Computed values

## V6CrRu [Cmmm]
PBEsol results
cell volume V (16 atoms): 202.3 Å³
volume per atom: 12.64 Å³

## Mg2Y [I4/mmm]
revTPSS results
volume of the unit cell: 153.9 Å³
number of atoms in the cell: 6
volume per atom: 25.65 Å³

## Cs2HfCl5I [I4mm]
HSE06 results
unit cell volume (18 atoms): 656.3 Å³
volume per atom: 36.46 Å³

## AuBiSn2O6 [Pmm2]
PBEsol results
volume of the unit cell (Z = 1): 143.7 Å³

## ZrS2 [P42/nmc]
vdW-DF-cx results
conventional cell volume (6 atoms): 122.0 Å³
volume per atom: 20.33 Å³

## Y3ZrRh4 [P4/mmm]
r²SCAN results
unit cell volume (8 atoms): 155.5 Å³

## RbLiHfO3 [Cmcm]
r2SCANh results
unit cell volume (Z = 4): 338.6 Å³

## Ba4IrCuZn2 [P-6m2]
PET-OMat-S (machine-learned potential) results
unit cell volume (8 atoms): 306.0 Å³
volume per atom: 38.25 Å³

## ZnSn3O4 [P4mm]
PBE+D3(BJ) results
unit cell volume (Z = 1): 137.6 Å³
volume per atom: 17.20 Å³

## L12 AgAu3 [Pm-3m]
EAM (force field) results
cell volume V: 67.21 Å³
number of atoms in the cell: 4

## CuAl2-type Ta2Ni
r²SCAN results
cell volume V (12 atoms): 185.8 Å³

## Li4GeS3O [Cmc21]
SevenNet-l3i5 (machine-learned potential) results
unit-cell volume: 601.7 Å³
number of formula units Z: 4

## CoPdNi [P-3m1]
MACE-MPA-0 (machine-learned potential) results
unit-cell volume: 76.14 Å³
number of atoms in the cell: 6
volume per atom: 12.69 Å³

## NaInTiF6 [P312]
HSE06 results
conventional cell volume: 162.7 Å³
number of atoms in the cell: 9
volume per atom: 18.08 Å³

## Li6MgI8 [Fm-3m]
r²SCAN results
unit cell volume: 1744 Å³
number of formula units Z: 4
volume per atom: 29.06 Å³

## baghdadite (Ca3ZrSi2O9)
r2SCANh results
cell volume V (60 atoms): 778.8 Å³
volume per atom: 12.98 Å³

## Ag4CuAl5 [P4/mmm]
PET-OMat-S (machine-learned potential) results
unit cell volume (Z = 1): 161.9 Å³

## Rb2Li2RhO4 [C2/m]
SevenNet-l3i5 (machine-learned potential) results
unit cell volume (18 atoms): 243.6 Å³

## TaAl [P213]
r²SCAN results
conventional cell volume: 137.0 Å³
number of formula units Z: 4
volume per atom: 17.13 Å³

## LaMg3Zn3 [P63/m]
r²SCAN results
unit cell volume (Z = 2): 301.8 Å³
volume per atom: 21.56 Å³

## Sc3In2GaN6 [P2/m]
PBEsol results
unit cell volume (12 atoms): 137.0 Å³

## HfCo6Ge4Si2 [P-6m2]
MACE-MPA-0 (machine-learned potential) results
volume of the conventional unit cell (13 atoms): 167.7 Å³
volume per atom: 12.90 Å³

## TaNi3 [Pmmn]
PBEsol results
unit cell volume: 95.09 Å³
number of formula units Z: 2

## Ba2MgZn4Ga3 [P-4m2]
r²SCAN results
conventional cell volume (Z = 1): 226.6 Å³
volume per atom: 22.66 Å³